crystal  symmetry  theory  unit cell volume [Å³]  number of formula units Z  volume per atom [Å³]
Y$_2$Ni$_6$AlTl$_3$  C2/m, monoclinic  r²SCAN  409.2  2  17.05